Calculated properties

melt-quenched amorphous zinc indium tin magnesium oxide (In/(Zn+In+Sn+Mg) = 0.24, Sn/(Zn+In+Sn+Mg) = 0.22, Mg/(Zn+In+Sn+Mg) = 0.18)
functional: r2SCAN+rVV10
remark: a learned potential made the glass; this method failed its lab check; its conductivities tend to be low
κAF at room temperature: 0.784 W/mK
thermal diffusivity (300 K): 0.305 mm²/s

melt-quenched amorphous silicon aluminum germanium oxide (Al/(Si+Al+Ge) = 0.4, Ge/(Si+Al+Ge) = 0.1)
functional: r2SCAN+rVV10
remark: a learned potential made the glass; this method failed its lab check; its conductivities tend to be low
κAF at room temperature: 0.939 W/mK
thermal diffusivity (300 K): 0.479 mm²/s

melt-quenched amorphous SiZrON (31.8 at.% Si, 9 at.% Zr, 14.2 at.% O and 45 at.% N)
functional: r2SCAN+rVV10
remark: a learned potential made the glass; this method failed its lab check; its conductivities tend to be low
κAF at room temperature: 1.05 W/mK
thermal diffusivity (300 K): 0.492 mm²/s

melt-quenched amorphous Ag–Te (18 at.% Ag and 82 at.% Te)
functional: r2SCAN+rVV10
remark: a learned potential made the glass; this method failed its lab check; its conductivities tend to be low
κAF at room temperature: 0.175 W/mK
thermal diffusivity (300 K): 0.137 mm²/s

melt-quenched amorphous Sn–Sb–Se (5 at.% Sn, 17 at.% Sb and 78 at.% Se)
functional: r2SCAN+rVV10
remark: a learned potential made the glass; this method failed its lab check; its conductivities tend to be low
κAF at room temperature: 0.139 W/mK
thermal diffusivity (300 K): 0.107 mm²/s

melt-quenched amorphous SiAlZrON (21.9 at.% Si, 13.7 at.% Al, 3.5 at.% Zr, 40.2 at.% O and 20.7 at.% N)
functional: r2SCAN+rVV10
remark: a learned potential made the glass; this method failed its lab check; its conductivities tend to be low
κAF at room temperature: 1.08 W/mK
thermal diffusivity (300 K): 0.511 mm²/s

melt-quenched amorphous zinc aluminum indium oxide (Al/(Zn+Al+In) = 0.24, In/(Zn+Al+In) = 0.23)
functional: r2SCAN+rVV10
remark: a learned potential made the glass; this method failed its lab check; its conductivities tend to be low
κAF at room temperature: 0.753 W/mK
thermal diffusivity (300 K): 0.292 mm²/s

melt-quenched amorphous zinc indium aluminum oxide (In/(Zn+In+Al) = 0.25, Al/(Zn+In+Al) = 0.1)
functional: r2SCAN+rVV10
remark: a learned potential made the glass; this method failed its lab check; its conductivities tend to be low
κAF at room temperature: 0.771 W/mK
thermal diffusivity (300 K): 0.290 mm²/s

melt-quenched amorphous aluminum magnesium silicon oxide (Mg/(Al+Mg+Si) = 0.33, Si/(Al+Mg+Si) = 0.1)
functional: r2SCAN+rVV10
remark: a learned potential made the glass; this method failed its lab check; its conductivities tend to be low
κAF at room temperature: 1.39 W/mK
thermal diffusivity (300 K): 0.572 mm²/s

melt-quenched amorphous silicon tantalum hafnium oxide (Ta/(Si+Ta+Hf) = 0.31, Hf/(Si+Ta+Hf) = 0.18)
functional: r2SCAN+rVV10
remark: a learned potential made the glass; this method failed its lab check; its conductivities tend to be low
κAF at room temperature: 0.577 W/mK
thermal diffusivity (300 K): 0.306 mm²/s

amorphous Al69Y31 oxide
functional: r2SCAN+rVV10
remark: a learned potential made the glass; this method failed its lab check; its conductivities tend to be low
κAF at room temperature: 1.08 W/mK
thermal diffusivity (300 K): 0.457 mm²/s

melt-quenched amorphous Ge–Sb–Se (24 at.% Ge, 37 at.% Sb and 39 at.% Se)
functional: r2SCAN+rVV10
remark: a learned potential made the glass; this method failed its lab check; its conductivities tend to be low
κAF at room temperature: 0.158 W/mK
thermal diffusivity (300 K): 0.116 mm²/s

melt-quenched amorphous SiAlCaON (25.8 at.% Si, 9.9 at.% Al, 7.3 at.% Ca, 23.4 at.% O and 33.6 at.% N)
functional: r2SCAN+rVV10
remark: a learned potential made the glass; this method failed its lab check; its conductivities tend to be low
κAF at room temperature: 1.11 W/mK
thermal diffusivity (300 K): 0.526 mm²/s

melt-quenched amorphous tantalum titanium lead oxide (Ti/(Ta+Ti+Pb) = 0.3, Pb/(Ta+Ti+Pb) = 0.2)
functional: r2SCAN+rVV10
remark: a learned potential made the glass; this method failed its lab check; its conductivities tend to be low
κAF at room temperature: 0.679 W/mK
thermal diffusivity (300 K): 0.302 mm²/s

amorphous In48Sn45Ga7 oxide
functional: r2SCAN+rVV10
remark: a learned potential made the glass; this method failed its lab check; its conductivities tend to be low
κAF at room temperature: 0.803 W/mK
thermal diffusivity (300 K): 0.325 mm²/s

melt-quenched amorphous Zn-In-O (cation ratio Zn:In = 62:38)
functional: r2SCAN+rVV10
remark: a learned potential made the glass; this method failed its lab check; its conductivities tend to be low
κAF at room temperature: 0.768 W/mK
thermal diffusivity (300 K): 0.293 mm²/s

melt-quenched amorphous gallium tin oxide (Sn/(Ga+Sn) = 0.41)
functional: r2SCAN+rVV10
remark: a learned potential made the glass; this method failed its lab check; its conductivities tend to be low
κAF at room temperature: 0.865 W/mK
thermal diffusivity (300 K): 0.339 mm²/s

melt-quenched amorphous silicon tantalum zirconium oxide (Ta/(Si+Ta+Zr) = 0.32, Zr/(Si+Ta+Zr) = 0.24)
functional: r2SCAN+rVV10
remark: a learned potential made the glass; this method failed its lab check; its conductivities tend to be low
κAF at room temperature: 0.651 W/mK
thermal diffusivity (300 K): 0.329 mm²/s

melt-quenched amorphous Si0.585C0.415:H (35 at.% H, mass density 2.136 g cm⁻³)
functional: r2SCAN+rVV10
remark: a learned potential made the glass; the alloy has partly unmixed; this method failed its lab check; its conductivities tend to be low
κAF at room temperature: 0.723 W/mK
thermal diffusivity (300 K): 0.387 mm²/s

melt-quenched amorphous Ge–Sb–Se–S (5 at.% Ge, 27 at.% Sb, 18 at.% Se and 50 at.% S)
functional: r2SCAN+rVV10
remark: a learned potential made the glass; this method failed its lab check; its conductivities tend to be low
κAF at room temperature: 0.173 W/mK
thermal diffusivity (300 K): 0.125 mm²/s

melt-quenched amorphous Sn-Ga-In-O (cation ratio Sn:Ga:In = 52:28:20)
functional: r2SCAN+rVV10
remark: a learned potential made the glass; this method failed its lab check; its conductivities tend to be low
κAF at room temperature: 0.841 W/mK
thermal diffusivity (300 K): 0.335 mm²/s

melt-quenched amorphous magnesium aluminum silicon oxide (Al/(Mg+Al+Si) = 0.33, Si/(Mg+Al+Si) = 0.31)
functional: r2SCAN+rVV10
remark: a learned potential made the glass; this method failed its lab check; its conductivities tend to be low
κAF at room temperature: 1.22 W/mK
thermal diffusivity (300 K): 0.523 mm²/s

amorphous Sb22Ge14Se64
functional: r2SCAN+rVV10
remark: a learned potential made the glass; this method failed its lab check; its conductivities tend to be low
κAF at room temperature: 0.145 W/mK
thermal diffusivity (300 K): 0.114 mm²/s

melt-quenched amorphous titanium aluminum hafnium oxide (Al/(Ti+Al+Hf) = 0.4, Hf/(Ti+Al+Hf) = 0.12)
functional: r2SCAN+rVV10
remark: a learned potential made the glass; this method failed its lab check; its conductivities tend to be low
κAF at room temperature: 1.15 W/mK
thermal diffusivity (300 K): 0.449 mm²/s

melt-quenched amorphous HfLaON (24.3 at.% Hf, 15.5 at.% La, 36.7 at.% O and 23.5 at.% N)
functional: r2SCAN+rVV10
remark: a learned potential made the glass; this method failed its lab check; its conductivities tend to be low
κAF at room temperature: 0.744 W/mK
thermal diffusivity (300 K): 0.337 mm²/s

melt-quenched amorphous zirconium tantalum oxide (Ta/(Zr+Ta) = 0.1)
functional: r2SCAN+rVV10
remark: a learned potential made the glass; this method failed its lab check; its conductivities tend to be low
κAF at room temperature: 0.999 W/mK
thermal diffusivity (300 K): 0.400 mm²/s

melt-quenched amorphous In–As–Se (18 at.% In, 22 at.% As and 60 at.% Se)
functional: r2SCAN+rVV10
remark: a learned potential made the glass; this method failed its lab check; its conductivities tend to be low
κAF at room temperature: 0.170 W/mK
thermal diffusivity (300 K): 0.122 mm²/s

amorphous Si8Te52S40
functional: r2SCAN+rVV10
remark: a learned potential made the glass; this method failed its lab check; its conductivities tend to be low
κAF at room temperature: 0.137 W/mK
thermal diffusivity (300 K): 0.113 mm²/s

melt-quenched amorphous tantalum silicon niobium oxide (Si/(Ta+Si+Nb) = 0.33, Nb/(Ta+Si+Nb) = 0.15)
functional: r2SCAN+rVV10
remark: a learned potential made the glass; this method failed its lab check; its conductivities tend to be low
κAF at room temperature: 0.630 W/mK
thermal diffusivity (300 K): 0.321 mm²/s

melt-quenched amorphous zirconium lanthanum tellurium oxide (Zr/(Zr+La+Te) = 0.35, La/(Zr+La+Te) = 0.13)
functional: r2SCAN+rVV10
remark: a learned potential made the glass; this method failed its lab check; its conductivities tend to be low
κAF at room temperature: 0.591 W/mK
thermal diffusivity (300 K): 0.278 mm²/s

amorphous Nb54Ta37Hf9 oxide
functional: r2SCAN+rVV10
remark: a learned potential made the glass; this method failed its lab check; its conductivities tend to be low
κAF at room temperature: 0.698 W/mK
thermal diffusivity (300 K): 0.328 mm²/s

melt-quenched amorphous hafnium aluminum titanium oxide (Al/(Hf+Al+Ti) = 0.36, Ti/(Hf+Al+Ti) = 0.25)
functional: r2SCAN+rVV10
remark: a learned potential made the glass; this method failed its lab check; its conductivities tend to be low
κAF at room temperature: 0.981 W/mK
thermal diffusivity (300 K): 0.376 mm²/s